crystal	space group	system	theory	remark	volume [Å³/atom]
BBr<sub>7</sub>S	#7	-	r2SCAN+rVV10	-	30.6
Ge<sub>2</sub>STe	#160	-	rev-vdW-DF2	-	23.8
AgSb	P3m1	-	BLYP	doubtful: it relaxed to a cell whose proportions differ from the given one's by over 8%	27.3
CaAl2Si2-type BaCd2As2	P-3m1	-	GGA-PBEsol	-	26.7
CuGeRbS<sub>3</sub>	#17	-	r2SCAN+rVV10	-	21.8
CsNaThF6	Amm2	-	HSE	-	22.2
NbSiTa	#156	-	GGA-PBEsol	-	17.2
F<sub>12</sub>Fe<sub>3</sub>Ni<sub>2</sub>	#12	-	r2SCAN+U	-	12.1
As<sub>2</sub>Ba<sub>2</sub>Cd<sub>2</sub>Sb	#12	-	r2SCAN+rVV10	-	30.3
AgBiF<sub>6</sub>Tl<sub>2</sub>	#14	-	r²SCAN	-	19.0
GeSiSn<sub>2</sub>	#115	+3% uniaxial strain along [001]	r²SCAN	-	28.3
AlGa<sub>3</sub>N<sub>4</sub>	#156	-	r²SCAN	-	11.2